DFT results

## C12H8N2O4Se (C2/c)
r2SCAN+rVV10 shifted to the HSE06 gap results
theoretical energy difference ΔE (absorption onset minus band gap): 0.00 eV
E_onset (direct absorption, α = 10/μm): 2.55 eV
optical absorption coefficient for vertical transitions at a wavelength of 589 nm: 0.00 per μm
η_max of an ideal 0.5 μm thick solar cell (direct transitions only): 12.3 %

## C16H8Cl2N6NiO4 (P-1)
r2SCAN+rVV10 shifted to the HSE06 gap results
theoretical energy difference ΔE (absorption onset minus band gap): 0.35 eV
E_onset (direct absorption, α = 10/μm): 3.58 eV
optical absorption coefficient for vertical transitions at a wavelength of 589 nm: 0.51 per μm
η_max of an ideal 0.5 μm thick solar cell (direct transitions only): 11.3 %